First-principles data

At the optPBE-vdW level, TaAsO5 [P4/nmm] shows a unit cell volume of 185.1 Å³ and a number of atoms in the cell of 14.
According to PET-OMat-S (machine-learned potential), V11Cr [Cmmm] has a unit cell volume of 318.3 Å³ and a number of atoms in the cell of 24.
At the PBE+D3 level, Ga3AlP3Sb [Pmm2] shows a unit cell volume of 182.1 Å³, a number of atoms in the cell of 8 and a volume per atom of 22.77 Å³.
At the r2SCAN+rVV10 level, La2GeI2 [R-3m] shows a unit cell volume (hexagonal axes) of 564.9 Å³ and a number of formula units Z of 3.
At the MACE-MPA-0 (machine-learned potential) level, B4NAsSb2 [R3m] shows a unit cell volume (hexagonal axes) of 346.2 Å³, a number of formula units Z of 3 and a volume per atom of 14.43 Å³.
According to HSE06, LaPd [P21/m] has a conventional cell volume of 103.2 Å³, a number of formula units Z of 2 and a volume per atom of 25.81 Å³.
According to r2SCAN+D3(BJ), infinite-layer SrCuO2 [P4/mmm] has a unit-cell volume (Z = 1) of 51.91 Å³.
At the LDA level, Ca2CoNiN2 [Pmmm] shows a conventional cell volume of 82.98 Å³ and a number of formula units Z of 1.
According to PET-OMat-S (machine-learned potential), MgZr5ScSn [Amm2] has a cell volume (Z = 2) of 360.5 Å³.
According to r2SCAN, Fe3Sn7 [Im-3m] has a unit cell volume of 839.6 Å³ and a number of formula units Z of 4.
At the r2SCAN level, Ba2CeBe2P4 [C2/m] shows a conventional cell volume of 415.8 Å³ and a number of formula units Z of 2.
According to PBEsol, VMnFeAl [F-43m] has a unit-cell volume (Z = 4) of 183.9 Å³.
According to r2SCAN, CuBeAsO4 [I-4] has a conventional cell volume (14 atoms) of 156.0 Å³.
According to PBEsol, W3Ge2Si4 [Fmm2] has a cell volume V of 501.1 Å³ and a number of atoms in the cell of 36.
According to r2SCAN, Ga3AlAs2Sb2 [Pmm2] has a cell volume (8 atoms) of 206.5 Å³ and a volume per atom of 25.81 Å³.
According to r2SCAN, PbTa3S6 [P63/mcm] has a volume of the conventional unit cell (20 atoms) of 436.2 Å³.
At the r2SCAN level, KLaF4 [Pnma] shows a unit cell volume of 378.7 Å³ and a number of formula units Z of 4.
At the rVV10 level, NbS3 [Cmcm] shows a unit cell volume (16 atoms) of 304.0 Å³.
According to r2SCAN, LiLuS2 [P-3m1] has a cell volume (4 atoms) of 78.44 Å³ and a volume per atom of 19.61 Å³.
At the PET-OMat-S (machine-learned potential) level, Ti5RhPd4 [P4/mmm] shows a unit cell volume (10 atoms) of 155.3 Å³.
At the MS-PBEl level, HfPd3 [Pm-3m] shows a unit-cell volume (Z = 1) of 62.35 Å³ and a volume per atom of 15.59 Å³.
At the r2SCAN level, CoNiCu6 [P3m1] shows a unit cell volume of 90.03 Å³ and a number of atoms in the cell of 8.
According to MACE-MPA-0 (machine-learned potential), Sc2YGa3N6 [Pm] has a unit-cell volume (12 atoms) of 135.6 Å³ and a volume per atom of 11.30 Å³.
At the PET-MAD-S 1.6 (machine-learned potential) level, Si2GeSn [P-4m2] shows a cell volume V of 97.29 Å³ and a number of atoms in the cell of 4.
At the PBEsol level, Hf3TiP4 [P3m1] shows a conventional cell volume of 135.2 Å³ and a number of formula units Z of 1.
According to PBEsol, Sc2O3 [R-3c] has a conventional cell volume (hexagonal axes, Z = 6) of 345.3 Å³.
At the r2SCAN+D4 level, BiAuTe [P3m1] shows a volume of the conventional unit cell (Z = 1) of 80.70 Å³.
According to r2SCAN+rVV10, Rb2ScSbSe4 [P2/m] has a conventional cell volume of 230.2 Å³ and a number of formula units Z of 1.
According to r2SCAN, Ca6CuGe [Pmc21] has a unit-cell volume (Z = 2) of 521.9 Å³.
At the r2SCAN level, In2Al2N3P [Pmm2] shows a unit cell volume of 119.2 Å³ and a number of atoms in the cell of 8.
According to HSE06, AgAlSe2 [Pna21] has a volume of the unit cell (Z = 4) of 398.2 Å³.
According to r2SCAN, Ce2Nd2O7 [Cmcm] has a cell volume (44 atoms) of 671.0 Å³.